r²SCAN+D3(BJ) predicts that In4TeSeS2 (P1) (Cm order with 60% unlike pairs) has a calculated bandgap energy of 0.95 eV.

DFT (r2SCAN) gives the (10-11) surface of AlB2 (P6/mmm) (ending in B over Al) an isotropic part of the surface stress tensor (positive for tension) of 3.4 N/m.

DFT (r2SCAN) gives CrRh6Ga5 (Cmmm) an average net Bader charge per Cr atom of 0.95 e, an average net Bader charge per Rh atom of -0.69 e and an average net Bader charge per Ga atom of 0.64 e.

DFT (r2SCAN) gives the 193Ir Mössbauer spectrum of SrMgIrGe2 (I-4m2) an Ir isomer shift relative to Ir metal of -0.31 mm/s.

DD-RSH-CAM predicts that O vacancy in CaZn3O4 (Cm) (site 2a at 0.31 0 0.29) (remark: further charges may be stable) has a (+2/0) transition level above the valence band of 3.76 eV and a (+2/0) transition level below the conduction band of 0.76 eV.

r²SCAN+rVV10 gives Pbca ZnSb(010) on R-3m KNdTe2(0001) an interface separation energy of 0.27 J/m^2, a shortest interfacial contact distance of 3.42 Å and an interface dipole potential step ΔV of 1.65 eV.

hybrid DFT (HSE06) predicts that Sr4Hf3O10 (I4/mmm) has a calculated bandgap energy of 5.29 eV.

r²SCAN+rVV10 gives an Y(0001) coating on GaPO4(01−12) (berlinite type) (remark: this method failed its lab check) a work of interfacial separation per unit area of 2.74 J/m^2, a work of adhesion (capped at twice the metal surface energy) of 2.42 J/m^2 and a wetting angle θ of 0 deg.

r²SCAN + spin-orbit coupling predicts that hole-type charge carriers in Ba5Ti2N6 (P-1) has a (PF/τ)_max (300 K) of 10 ×10¹⁰ W/(m K² s).

r²SCAN+rVV10 predicts that ordered CdTe0.25S0.75 (R3m) (300 K) has a frequency ω at which the normalized cumulative κL reaches 50% of 36 1/cm and a frequency ω at which the normalized cumulative κL reaches 90% of 91 1/cm.

r²SCAN + spin-orbit coupling gives WSe2 (P-6m2) (remark: The undoped crystal's own electrons and holes change the coefficient by 10 μV/K or more up to 10¹⁸ per cm³ at 900 K, and the second set's often at heavier doping and lower temperature too. Those values hang on the gap, and on giving electrons and holes the same relaxation time. r2SCAN usually makes a gap too narrow. HSE06 gives these bands a gap of 1.42 eV) an undoped conductivity σ along lattice vector a divided by scattering time τ at 600 K of 0.00022 ×10¹⁸ per Ω m s and an undoped conductivity σ along lattice vector a divided by scattering time τ at 900 K of 0.016 ×10¹⁸ per Ω m s.

r²SCAN+rVV10 gives amorphous Zn64Ga36 oxide (remark: a learned potential made the glass) a dens. of 5.43 g/cm^3.

r²SCAN with HSE06 band edges predicts that ZnO(0001) covered by ZrW2 (remark: this method failed its lab check) has a ΦBn of -1.44 eV and a ΦBp of 3.94 eV.

DFT (r2SCAN) predicts that amorphous Fe69Ni21Zr10 (remark: a learned potential made the glass) has a phonon heat capacity Cv(100 K) in the harmonic approximation of 0.238 J/(g K), a phonon heat capacity Cv(150 K) in the harmonic approximation of 0.315 J/(g K), a phonon heat capacity Cv(200 K) in the harmonic approximation of 0.353 J/(g K), a phonon heat capacity Cv(250 K) in the harmonic approximation of 0.374 J/(g K), a phonon heat capacity Cv(300 K) in the harmonic approximation of 0.386 J/(g K) and a phonon heat capacity Cv(400 K) in the harmonic approximation of 0.398 J/(g K).

DFT (r2SCAN) gives CuPdScO4 (Imma) an effective electron mass in the b direction of 0.71 m_e, an electron effective mass along a of 1.1 m_e and an electron effective mass along the c axis of 1.2 m_e.

r²SCAN with HSE06 band edges predicts that a lanthanum-site vacancy in LaAg3P2S8 (C2/c) (defect formation energy minimized over growth conditions) has a defect formation energy of the +1 charge state for EF at the valence band edge of 0.73 eV, a defect formation energy of the -1 charge state for EF at the valence band edge of 2.13 eV, a defect formation energy of the -2 charge state for EF at the valence band edge of 3.56 eV and a defect formation energy of the -3 charge state for EF at the valence band edge of 5.14 eV.

DFT (r2SCAN) predicts that Sc6Ga5Al (Immm) has a heat of formation of -0.60 eV/atom.

HSE03 predicts that MnZn2CoSe4 (P-42m) (uniaxial strain ∥ [001]: +1.5%) has an average volume per atom of 24.5 Å³ per atom.

DFT (r2SCAN) predicts that ordered In0.5Ga0.5Sn2 (Immm) (remark: elastically unstable) has a single-crystal elastic constant C44 of 12.3 GPa, a single-crystal elastic constant C55 of -1.7 GPa and a single-crystal elastic constant C66 of 13.8 GPa.

DFT (r2SCAN) gives AgAu2Zn6 (C2/m) a closest Ag–Zn contact distance of 2.62 Å and a closest Au–Zn contact distance of 2.62 Å.

DFT (r2SCAN) predicts that Ba12Ag6Sn (Im-3) has an average volume per atom of 42.1 Å³ per atom.

r²SCAN+rVV10 shifted to the HSE06 gap gives In2PaBr4Cl2 (C2/m) a refractive index in the long-wavelength limit of 1.96, a high-frequency dielectric constant ε∞ of 3.83, an optical constant n at 589 nm of 2.01, a Δn(λ → ∞) of 0.037, a refractive-index anisotropy at 589 nm of 0.043 and an Abbe number Vd of 26.

r²SCAN+rVV10 gives Sb2Se3 (C2/m) a ratio of bulk to shear moduli (K/G) of 1.55, a longitudinal sound velocity of 3.02 km/s, a transverse sound velocity of 1.78 km/s, an average speed of sound of 1.97 km/s, a θ_Debye of 194 K and a κph,min of 0.40 W/m-K. In the lab, Sb2Se3 (phase not stated) shows a Debye temperature of 240 K (80 K).

DFT (r2SCAN) gives BaPuO4(OH)·H2O (P-1) an average volume per atom of 12.9 Å³ per atom.

DFT (r2SCAN) gives SrPt2InSi (P4/nmm) an In quadrupolar coupling magnitude of 94.2 MHz, a highest nuclear quadrupole resonance frequency of indium of 15.7 MHz, an EFG tensor eigenvalue Vzz for Si of -2.00 ×10²¹ V/m² and an EFG asymmetry (Si) of 0.00.

DFT (r2SCAN) predicts that Sc10Ga3Bi3 (P-62m) has a 3d-projected local density of states at the Fermi level per eV per scandium atom of 0.78, a 4s-projected local density of states at the Fermi level per eV per gallium atom of 0.004, a 4p-projected local density of states at the Fermi level per eV per gallium atom of 0.12, a 6s-projected local density of states at the Fermi level per eV per bismuth atom of 0.007 and a 6p-projected local density of states at the Fermi level per eV per bismuth atom of 0.052.

DFT (r2SCAN) gives Sr3Cu4Zn4 (C2/m) an unscreened Drude plasma frequency ħω_p of 4.68 eV, a minimum Drude plasma frequency over polarization directions of 4.15 eV, an energy of the lowest plasmon mode of 10.59 eV, a plasmonic quality factor −ε1/ε2 at 633 nm of 1.4, an absorptance averaged over the solar spectrum in the opaque limit of 27 % and a daylight transmittance of a 10 nm film of 40 %.

MS-B86bl predicts that V2Rh3Pt (Cmmm) (+1.5% shear strain between [010] and [001]) has a density of states N(E) averaged over approximately EF ± 0.2 eV of 0.920 states/eV per atom.

hybrid DFT (HSE06) gives the complex formed by beryllium substituting for boron and beryllium substituting for boron in h-BN (P63/mmc) a (+1/0) donor level above the valence band of 0.02 eV, a (+1/0) donor level below the conduction band of 5.53 eV, a (0/-1) acceptor level above the valence band of 0.93 eV, a (0/-1) acceptor level below the conduction band of 4.63 eV, a (-1/-2) double acceptor level above the valence band of 2.27 eV and a (-1/-2) double acceptor level below the conduction band of 3.28 eV.

DFT (r2SCAN) gives LiYPdGe (F-43m) (on the lattice of LiYPdSn) an average nearest-neighbor distance of 2.908 Å and an average Ge-site bond length (8 nearest neighbors) of 2.908 Å.

DFT (r2SCAN) gives Cu2OSe (Cmcm) a shear modulus G of 17.2 GPa, a Young's modulus of 48.6 GPa, a transverse contraction ratio of 0.42, a mass per unit volume of 6.65 g/cm^3, a bulk modulus under hydrostatic loading of 92.6 GPa and a universal elastic anisotropy (AU) of 2.4.

DFT (r2SCAN) gives ScIn (Pm-3m) a mass per unit volume of 5.95 g/cm^3, an energy above the lowest-energy combination of other phases of 49 meV per atom, an atomization energy per atom of 3.71 eV/atom and a density of states at the Fermi energy of 0.55 per eV per atom.